First-principles data

VASP (PBEsol with hybrid band edges) predicts that CuGaS2:Zn (40% CuAlS2, [Zn] = 10^17.2 cm⁻³, growth temperature 600 °C, anion share 1, Cu share 0.8) has a log₁₀ of the charge carried by compensating defects in e per cm³ of 18.27 and a solute supersaturation Δμ of -0.746 eV.
VASP (PBEsol with hybrid band edges) gives Ge–45% Si alloy with aluminum doping of 10^17.8 cm⁻³, grown at 600 °C under a hydrogen partial pressure of 10^−1 bar and post-annealed at 300 °C (remark: an upper limit) a log₁₀ of the charge carried by compensating defects in e per cm³ of 12.
HSE (33% exact exchange) defect energies in mass action predicts that a crystal of GaAs with zinc doping of 10^18.1 per cm³, thermally annealed at 500 °C following 750 °C growth at anion share 0.2 under hydrogen at 10^−2 bar (remark: an upper limit) has a log₁₀ of the charge carried by compensating defects in e per cm³ of 12.
Our DFT code (r2SCAN) predicts that GaSb:Zn (N_Zn = 10^18.87 cm⁻³, T_growth = 400 °C, anion share = 0.6) (remark: an upper limit) has a log₁₀ of the charge carried by compensating defects in e per cm³ of 12.
Our DFT code (r2SCAN) gives BAs:Be (N_Be = 10^18.78 cm⁻³, T_growth = 900 °C, anion share = 0.4) (remark: an upper limit) a log₁₀ of the charge carried by compensating defects in e per cm³ of 12.
Our DFT code (r2SCAN) predicts that Si, doped with 10^19 cm⁻³ Ga, grown at 1000 °C (remark: an upper limit) has a log₁₀ of the charge carried by compensating defects in e per cm³ of 12.
Our DFT code (r2SCAN) gives magnesium-doped CuGaO2 with a dopant concentration of 10^19.59 cm⁻³, annealed at 410 °C after growth at 410 °C, an anion share of 0.62, a copper share of 1 and a hydrogen partial pressure of 10^−1 bar (remark: hydrogen from H2 or its compound with the anion, whichever gives it the lower chemical potential; an upper limit) a log₁₀ of the charge carried by compensating defects in e per cm³ of 12.
VASP (PBEsol) predicts that germanium containing 10^19.92 B atoms/cm³ and 10^20 Sn atoms/cm³ as grown in a 10^−6 bar hydrogen ambient at 900 °C (remark: an upper limit) has a log₁₀ of the charge carried by compensating defects in e per cm³ of 12.
VASP (PBEsol) gives MoS2:Nb (N_Nb = 10^20.7 cm⁻³, T_growth = 650 °C, anion share = 0.3) (remark: an upper limit) a log₁₀ of the charge carried by compensating defects in e per cm³ of 12.
HSE06 defect energies in mass-action equilibrium predicts that Cu2O:Li (N_Li = 10^17 cm⁻³, T_growth = 600 °C, anion share = 0.65) (remark: an upper limit) has a log₁₀ of the charge carried by compensating defects in e per cm³ of 12.
Our DFT code (r2SCAN) gives CuGaO2–CuScO2 alloy (35% CuScO2) doped with Ca to 10^17.7 cm⁻³, grown at 650 °C, anion share 0.5, copper share 0.6 and a hydrogen partial pressure of 10^0 bar, with a post-growth anneal at 500 °C (remark: hydrogen from H2 or its compound with the anion, whichever gives it the lower chemical potential) a log₁₀ of the charge carried by compensating defects in e per cm³ of 12.9.
VASP (PBEsol) gives WSe2:Nb (N_Nb = 10^20.56 cm⁻³, T_growth = 650 °C, anion share = 0.3) (remark: an upper limit) a log₁₀ of the charge carried by compensating defects in e per cm³ of 12.
VASP (PBEsol) predicts that aluminum-doped GeO2 with a dopant concentration of 10^15.5 cm⁻³, grown at 700 °C with anion share 1 and a hydrogen partial pressure of 10^−4 bar (remark: hydrogen from H2 or its compound with the anion, whichever gives it the lower chemical potential; an upper limit) has a log₁₀ of the charge carried by compensating defects in e per cm³ of 12.
VASP (PBEsol with hybrid band edges) predicts that a crystal of CuInSe2 grown at anion share 1, copper share 1 and a temperature of 950 °C, with magnesium doping of 10^18 per cm³ has a log₁₀ of the charge carried by compensating defects in e per cm³ of 20.84 and a solute supersaturation Δμ of -0.905 eV.
Our DFT code (r2SCAN) gives Al/Ge co-doped 4H-SiC (N_Al = 10^17.1 cm⁻³, N_Ge = 10^16.2 cm⁻³, T_growth = 1300 °C, anion share = 0.8) (remark: an upper limit) a log₁₀ of the charge carried by compensating defects in e per cm³ of 12.
VASP (PBEsol) gives gallium-doped Ge–10% Si alloy grown at 800 °C with a dopant concentration of 10^20.1 cm⁻³ (remark: an upper limit) a log₁₀ of the charge carried by compensating defects in e per cm³ of 12.
Our DFT code (r2SCAN) gives AlN, doped with 10^16.5 cm⁻³ Mg, grown at 950 °C with anion share 0.8 and 10^−1 bar of hydrogen, annealed at 800 °C (remark: hydrogen from H2 or its compound with the anion, whichever gives it the lower chemical potential; an upper limit) a log₁₀ of the charge carried by compensating defects in e per cm³ of 12.
HSE (33% exact exchange) defect energies in mass action gives ZnTe:As (N_As = 10^17.45 cm⁻³, T_growth = 530 °C, anion share = 0.47) (remark: an upper limit) a log₁₀ of the charge carried by compensating defects in e per cm³ of 12.